DFT results

We ran DFT (r2SCAN) on Ag2AlAsS4 in P1, triclinic and found that its elastic stiffness C11 is 28.7 GPa, its elastic stiffness C12 is 21.9 GPa, its elastic stiffness C13 is 24.8 GPa, its elastic stiffness C22 is 38.7 GPa, its elastic stiffness C23 is 29.8 GPa and its elastic stiffness C33 is 57.9 GPa. When WRuPtPd in Pmmm is calculated with hybrid DFT (HSE06), the lowest ω_opt(Γ) (< 0 if imaginary) is -31.60 cm-1. We ran r2SCAN+U, with HSE06's ε∞ on Ni2Mn3O8 in C2/m, monoclinic and found that its highest optical phonon frequency for q → 0 including the nonanalytic term is 738 cm-1 and its birefringence Δn at zero frequency is 0.71. When SrGaH5 in Pnma, orthorhombic is calculated with DFT (r2SCAN), the mean force-constant self-term for Sr is 77 N/m, the mean force-constant self-term for Ga is 277 N/m and the mean force-constant self-term for H is 77 N/m. We ran DFT (r2SCAN) on Y2LuGaO in P4/mmm, tetragonal (P = 15 GPa) and found that its unit cell dimension a is 4.500 Å, its lattice parameter c is 4.372 Å, its mass per unit volume is 8.227 g cm⁻³, its average nearest-neighbor distance is 2.402 Å and its mean Ga-site bond distance (CN = 12) is 3.152 Å. When an In-on-Ti substitution in TiMo2Si2C5 in R3m, rhombohedral (1 of 4 replaced) is calculated with vdW-DF-cx (remark: doubtful: it includes the strain energy of another functional's geometry), the substitutional energy is 3.3 eV. When Ga2Si2O7 in C2/m is calculated with HSEsol, the theoretical E_g (direct) is 5.577 eV and the harmonic average of the effective mass of holes over crystal directions is 1.492 m_e. When (H3O)LiSO4 in Pna21 is calculated with DFT (r2SCAN) (remark: signs depend on the cell's orientation), the SHG tensor component d32 is -0.35 pm/V, the SHG tensor component d33 is 0.22 pm/V and the SHG tensor component d31 is -0.15 pm/V. When ordered SrAgP0.5Sb0.5 in P-6m2, hexagonal (P = 1 GPa) is calculated with DFT (r2SCAN), the unit cell dimension a is 4.596 Å, the lattice parameter c is 8.385 Å, the mass per unit volume is 5.886 g cm⁻³, the average nearest-neighbor distance is 2.875 Å, the distance from phosphorus to the closest atom in its first coordination shell is 2.654 Å and the d_max from P to its first coordination shell is 2.654 Å. When Mn5SiC in Cmcm, orthorhombic is calculated with DFT (r2SCAN), the E_form is -0.2 eV per atom. When Y4HfP5 in I4/mmm is calculated with DFT (r2SCAN), the nearest-neighbour Hf–P distance is 2.64 Å and the nearest-neighbour Y–P distance is 2.75 Å. When Ag2NiF4 in Pbam, orthorhombic (temp. 300 K) is calculated with r2SCAN+U, the median speed of heat-carrying phonons along the highest-κ direction is 1.5 km s⁻¹ and the median phonon scattering time for heat-carrying modes in the direction of best heat conduction is 0.96 ps.